Calculated properties

## monoclinic Ge2SbScSe5 (#8)
HSE06 hybrid DFT results
unit-cell volume (Z = 2): 457.1 Å³
volume per atom: 25.39 Å³

## tetragonal HfP2 (#129)
GGA-PBEsol results
volume of the conventional unit cell: 95.69 Å³
number of atoms in the cell: 6
volume per atom: 15.95 Å³

## orthorhombic FePTa (#62)
r2SCAN meta-GGA results
unit cell volume (12 atoms): 149.2 Å³

## WSe3 (Pm-3m)
PET-MAD-S 1.6 (machine-learned potential) results
unit cell volume (Z = 1): 116.9 Å³

## demicheleite-(Cl) (BiClS) (#62)
rev-vdW-DF2 results
unit cell volume (Z = 4): 308.3 Å³
volume per atom: 25.69 Å³

## Ba3MgGe2O8 (P-3)
r2SCAN meta-GGA results
volume of the unit cell: 629.6 Å³
number of atoms in the cell: 42

## NbMoCr3C2 (Cm)
r2SCAN meta-GGA results
cell volume V (Z = 2): 150.1 Å³
volume per atom: 10.72 Å³

## orthorhombic As3SeSn4 (#65)
r2SCAN+rVV10 results
cell volume: 386.2 Å³
number of atoms in the cell: 16
volume per atom: 24.14 Å³

## hexagonal ordered Si0.5Ge0.5 (#194)
DFT-LDA results
cell volume (4 atoms): 68.97 Å³
volume per atom: 17.24 Å³

## fcc Ru
GGA-PBEsol results
conventional cell volume (4 atoms): 53.52 Å³

## Li2Sr2PAs (Pmm2)
GGA-PBE results
unit cell volume: 141.2 Å³
number of formula units Z: 1

## trigonal Li2Nb2OSe3 (#156)
HSE06 hybrid DFT results
unit cell volume: 125.5 Å³
number of atoms in the cell: 8